According to HSE06, SrCuF6 in P-1 has a max. abs. magnetic moment per Cu atom (within atomic spheres) of 0.55 μB and a max. abs. magnetic moment per F atom (within atomic spheres) of 0.20 μB.
At the HSE06 level, pyrochlore Er2V2O7 (remark: 4f moments left out) shows a max. abs. magnetic moment per V atom (within atomic spheres) of 0.83 μB.
At the HSE06 level, Na2PbNiF8 in Cmmm shows a max. abs. magnetic moment per Ni atom (within atomic spheres) of 1.73 μB.
At the HSE06 level, Fe2V3Sb(PO4)6 in P1 shows a max. abs. magnetic moment per Fe atom (within atomic spheres) of 3.52 μB and a max. abs. magnetic moment per V atom (within atomic spheres) of 1.53 μB.
According to HSE06, Ag2PdCr2O6 in C2/m has a max. abs. magnetic moment per Cr atom (within atomic spheres) of 2.42 μB.
According to HSE06, Sr2MnCrO6 in Fm-3m has a max. abs. magnetic moment per Mn atom (within atomic spheres) of 2.53 μB and a max. abs. magnetic moment per Cr atom (within atomic spheres) of 1.68 μB.
According to HSE06, SnVF4 in C2/c has a max. abs. magnetic moment per V atom (within atomic spheres) of 2.26 μB.
According to HSE06, LiMnCrF6 in P-31c has a max. abs. magnetic moment per Mn atom (within atomic spheres) of 4.29 μB and a max. abs. magnetic moment per Cr atom (within atomic spheres) of 2.44 μB.
According to HSE06, K2Ni2Mo3O12 in P21/c has a max. abs. magnetic moment per Ni atom (within atomic spheres) of 1.72 μB.
At the HSE06 level, Ba3Fe2O5Br2 in I213 shows a max. abs. magnetic moment per Fe atom (within atomic spheres) of 3.70 μB and a max. abs. magnetic moment per O atom (within atomic spheres) of 0.21 μB.
According to HSE06, FrMgNiF6 in Imma has a max. abs. magnetic moment per Ni atom (within atomic spheres) of 0.84 μB.
At the HSE06 level, Ba2V3O9 in P21 shows a max. abs. magnetic moment per V atom (within atomic spheres) of 0.72 μB.
At the HSE06 level, σ-nickel diphosphate in P21/c shows a max. abs. magnetic moment per Ni atom (within atomic spheres) of 1.75 μB.
At the HSE06 level, Na5Cr3F14 in P21/c shows a max. abs. magnetic moment per Cr atom (within atomic spheres) of 2.42 μB.
At the HSE06 level, LuUF6 in Fm-3m shows a max. abs. magnetic moment per U atom (within atomic spheres) of 2.50 μB.
According to HSE06, Mn2Ti3Nb(PO4)6 in R3 has a max. abs. magnetic moment per Mn atom (within atomic spheres) of 4.36 μB and a max. abs. magnetic moment per Ti atom (within atomic spheres) of 0.71 μB.